crystal  space group  case  theory  result  measured
Ge4SeTe3  Cmmm  -  DFT-PBEsol  G_Hill 45.38 GPa; polycrystalline Young's modulus (Hill) 108.0 GPa; Hill-averaged Poisson ratio 0.190; longitudinal wave velocity of the polycrystalline aggregate 4.326 km/s; polycrystalline shear wave velocity 2.676 km/s; Debye temperature from elastic wave velocities 301.9 K  -
La2AuAl7  P-4m2  -  MACE-MPA-0 (machine-learned potential)  G_Hill 34.01 GPa; polycrystalline Young's modulus (Hill) 89.70 GPa; C11 126.2 GPa; C12 44.46 GPa; C13 67.66 GPa; C33 137.7 GPa  -
ordered Ge0.25Si0.75  No. 115  in the unit cell of SnSi3  DFT-PBEsol  G_Hill 52.39 GPa; polycrystalline Young's modulus (Hill) 115.9 GPa; C11 124.5 GPa; C12 2.88 GPa; C13 19.99 GPa  -
ordered Ga0.6Al0.4As0.2Sb0.8  No. 44  -  PET-OMat-S (machine-learned potential)  G_Hill 29.80 GPa; polycrystalline Young's modulus (Hill) 74.14 GPa; Hill-averaged Poisson ratio 0.244; HV (empirical estimate) 4.499 GPa; longitudinal wave velocity of the polycrystalline aggregate 4.298 km/s; polycrystalline shear wave velocity 2.501 km/s  -
KC2N2I  C2/m  -  DFT-r2SCAN  G_Hill 4.68 GPa; polycrystalline Young's modulus (Hill) 12.54 GPa; Hill-averaged Poisson ratio 0.340; longitudinal wave velocity of the polycrystalline aggregate 2.825 km/s; polycrystalline shear wave velocity 1.392 km/s; Debye temperature from elastic wave velocities 159.2 K  -
SrPbSSe  R3m  -  MACE-MPA-0 (machine-learned potential)  G_Hill 25.35 GPa; polycrystalline Young's modulus (Hill) 63.48 GPa; C11 75.41 GPa; C12 22.62 GPa; C13 30.41 GPa; C33 66.17 GPa  -
ordered Mg1.5Zn0.5Cu  No. 65  -  PET-OMat-S (machine-learned potential)  G_Hill 29.51 GPa; polycrystalline Young's modulus (Hill) 76.47 GPa; Hill-averaged Poisson ratio 0.296; longitudinal wave velocity of the polycrystalline aggregate 4.733 km/s; polycrystalline shear wave velocity 2.550 km/s; Debye temperature from elastic wave velocities 335.1 K  -
Ta4MoSi3  I4/mcm  -  SevenNet-l3i5 (machine-learned potential)  G_Hill 73.63 GPa; polycrystalline Young's modulus (Hill) 196.6 GPa; C11 347.2 GPa; C12 131.4 GPa; C13 132.7 GPa; C33 304.4 GPa  -
CaRu4Ge6  I-42m  -  DFT-PBEsol  G_Hill 64.82 GPa; polycrystalline Young's modulus (Hill) 169.6 GPa; C11 217.5 GPa; C12 107.0 GPa; C13 107.9 GPa; C33 245.3 GPa  -
ordered In0.4Ga0.4Al0.2N  No. 160  -  PET-OMat-S (machine-learned potential)  G_Hill 80.76 GPa; polycrystalline Young's modulus (Hill) 204.4 GPa; C11 264.8 GPa; C12 84.99 GPa; C13 71.98 GPa; C33 324.9 GPa  -
Ga5NiEr  No. 123  in the unit cell of ScNiGa5  SevenNet-0 (machine-learned potential)  G_Hill 28.63 GPa; polycrystalline Young's modulus (Hill) 77.65 GPa; C11 133.4 GPa; C12 62.92 GPa; C13 72.96 GPa; C33 125.6 GPa  -
Mg2Ge3S3Se2  No. 166  -  PET-MAD-S 1.6 (machine-learned potential)  G_Hill 40.68 GPa; polycrystalline Young's modulus (Hill) 101.6 GPa; C11 117.7 GPa; C12 39.48 GPa; C13 44.87 GPa; C33 113.8 GPa  -
Hg5SSeTe3  Cm  -  Stillinger-Weber (force field)  G_Hill 16.43 GPa; polycrystalline Young's modulus (Hill) 44.26 GPa; maximum zone-centre vibrational frequency of the computational cell 325.6 cm⁻¹; Hill-averaged Poisson ratio 0.347; longitudinal wave velocity of the polycrystalline aggregate 2.939 km/s; polycrystalline shear wave velocity 1.423 km/s  -
Al6N5As  P31m  -  DFT-PBEsol  G_Hill 93.13 GPa; polycrystalline Young's modulus (Hill) 235.4 GPa; C11 298.3 GPa; C12 114.6 GPa; C13 86.65 GPa  -
MoIn2O6  No. 121  -  PET-OMAD-S (machine-learned potential)  G_Hill 45.49 GPa; polycrystalline Young's modulus (Hill) 123.2 GPa; C11 174.8 GPa; C12 134.7 GPa; C13 105.0 GPa; C33 232.9 GPa  -
Ga2CS  No. 122  -  SevenNet-l3i5 (machine-learned potential)  G_Hill 43.84 GPa; polycrystalline Young's modulus (Hill) 113.3 GPa; C11 131.7 GPa; C12 76.72 GPa; C13 72.98 GPa; C33 114.5 GPa  -
In2SSe2  R-3m  -  optB86b-vdW  G_Hill 19.39 GPa; polycrystalline Young's modulus (Hill) 49.64 GPa; C11 93.81 GPa; C12 38.72 GPa; C13 18.93 GPa; C33 39.02 GPa  -
ordered Mg0.2Zn0.8O  No. 12  -  rigid-ion Morse (force field)  G_Hill 110.9 GPa; polycrystalline Young's modulus (Hill) 277.5 GPa; Hill-averaged Poisson ratio 0.251; longitudinal wave velocity of the polycrystalline aggregate 7.087 km/s; polycrystalline shear wave velocity 4.086 km/s; Debye temperature from elastic wave velocities 645.9 K  -
ordered Cs0.5K0.5Te0.5Se0.5  No. 156  -  PET-OMat-S (machine-learned potential)  G_Hill 5.81 GPa; polycrystalline Young's modulus (Hill) 14.91 GPa; C11 21.12 GPa; C12 11.05 GPa; C13 6.37 GPa; C33 16.20 GPa  -
SrCa2CuN  P4/mmm  -  PET-OMAD-S (machine-learned potential)  G_Hill 26.73 GPa; polycrystalline Young's modulus (Hill) 67.07 GPa; C11 97.20 GPa; C12 25.55 GPa; C13 20.49 GPa; C33 84.17 GPa  -
L11 CuAu  -  -  PET-OMAD-S (machine-learned potential)  G_Hill 38.95 GPa; polycrystalline Young's modulus (Hill) 107.9 GPa; Hill-averaged Poisson ratio 0.386; longitudinal wave velocity of the polycrystalline aggregate 3.743 km/s; polycrystalline shear wave velocity 1.615 km/s; Debye temperature from elastic wave velocities 222.9 K  CuAu (fcc, Fm-3m): Young's modulus = 102.97 GPa (polycrystal)
Al2S2Se  No. 44  -  PET-OMAD-S+D3(BJ) (machine-learned potential)  G_Hill 29.34 GPa; polycrystalline Young's modulus (Hill) 70.88 GPa; Hill-averaged Poisson ratio 0.208; longitudinal wave velocity of the polycrystalline aggregate 5.064 km/s; polycrystalline shear wave velocity 3.075 km/s; Debye temperature from elastic wave velocities 366.1 K  -
CuBiO3  P21/c  -  MACE-MPA-0 (machine-learned potential)  G_Hill 25.78 GPa; polycrystalline Young's modulus (Hill) 63.99 GPa; Hill-averaged Poisson ratio 0.241; longitudinal wave velocity of the polycrystalline aggregate 3.227 km/s; polycrystalline shear wave velocity 1.885 km/s; Debye temperature from elastic wave velocities 254.2 K  -
GeMg4O5  I4/mmm  -  MACE-MPA-0 (machine-learned potential)  G_Hill 59.96 GPa; polycrystalline Young's modulus (Hill) 155.6 GPa; C11 235.6 GPa; C12 69.20 GPa; C13 90.68 GPa; C33 184.7 GPa  -
MoPt2-type Pt2V  No. 71  -  PET-OMat-S (machine-learned potential)  G_Hill 108.1 GPa; polycrystalline Young's modulus (Hill) 280.8 GPa; Hill-averaged Poisson ratio 0.299; longitudinal wave velocity of the polycrystalline aggregate 4.765 km/s; polycrystalline shear wave velocity 2.551 km/s; Debye temperature from elastic wave velocities 346.3 K  -
AgGaO2  C2/m  -  DFT-r2SCAN  G_Hill 49.50 GPa; polycrystalline Young's modulus (Hill) 134.7 GPa; maximum zone-centre vibrational frequency of the computational cell 668.1 cm⁻¹; Hill-averaged Poisson ratio 0.361; longitudinal wave velocity of the polycrystalline aggregate 5.605 km/s; polycrystalline shear wave velocity 2.616 km/s  -
Pd2Ni9Fe  No. 123  -  PET-OMat-S (machine-learned potential)  G_Hill 84.35 GPa; polycrystalline Young's modulus (Hill) 220.1 GPa; C11 256.0 GPa; C12 154.8 GPa; C13 152.7 GPa; C33 261.1 GPa  -
Sr2ZnSbBi  No. 36  -  PET-OMat-S (machine-learned potential)  G_Hill 17.15 GPa; polycrystalline Young's modulus (Hill) 43.18 GPa; maximum zone-centre vibrational frequency of the computational cell 150.4 cm⁻¹; Hill-averaged Poisson ratio 0.259; longitudinal wave velocity of the polycrystalline aggregate 3.059 km/s; polycrystalline shear wave velocity 1.745 km/s  -
GaAlNSb  Cc  -  PET-OMat-S (machine-learned potential)  G_Hill 54.56 GPa; polycrystalline Young's modulus (Hill) 135.2 GPa; Hill-averaged Poisson ratio 0.239; longitudinal wave velocity of the polycrystalline aggregate 5.499 km/s; polycrystalline shear wave velocity 3.221 km/s; Debye temperature from elastic wave velocities 403.1 K  -
ordered Fe2CoSi0.25Ge0.75  No. 215  -  MACE-MPA-0 (machine-learned potential)  G_Hill 84.06 GPa; polycrystalline Young's modulus (Hill) 222.6 GPa; maximum zone-centre vibrational frequency of the computational cell 323.0 cm⁻¹; alloy formation enthalpy from the F-43m parent compounds Fe2CoGe and Fe2CoSi 2.612 meV per atom; Hill-averaged Poisson ratio 0.324; longitudinal wave velocity of the polycrystalline aggregate 6.249 km/s  -
Ag5LaF8  No. 119  -  DFT-PBEsol  G_Hill 9.81 GPa; polycrystalline Young's modulus (Hill) 28.16 GPa; C11 77.15 GPa; C12 58.42 GPa  -
NiMo4W  No. 2  -  EAM (force field)  G_Hill 108.2 GPa; polycrystalline Young's modulus (Hill) 280.0 GPa; Hill-averaged Poisson ratio 0.294; longitudinal wave velocity of the polycrystalline aggregate 5.709 km/s; polycrystalline shear wave velocity 3.082 km/s; Debye temperature from elastic wave velocities 413.3 K  -